Simulation summary

ThNiSi [I41md]
functional: DFT (r2SCAN)
volume: 19.4 Å³/atom